PET-MAD-S 1.6 (machine-learned potential) run on BeZnS2 (space group P-4m2) finished: volume of the conventional unit cell = 67.68 Å³, number of atoms in the cell = 4, volume per atom = 16.92 Å³
MACE-MPA-0+D3(BJ) (machine-learned potential) run on CsInO2 (space group R-3m) finished: volume of the conventional unit cell (hexagonal axes, Z = 3) = 207.5 Å³
PET-MAD-S 1.6 (machine-learned potential) run on Ge3Sn2Si3 (space group Cm) finished: volume of the conventional unit cell = 415.0 Å³, number of formula units Z = 2, volume per atom = 25.94 Å³
DFT-PBEsol run on MoSn2 (space group P6_222) finished: volume of the conventional unit cell (18 atoms) = 366.8 Å³, volume per atom = 20.38 Å³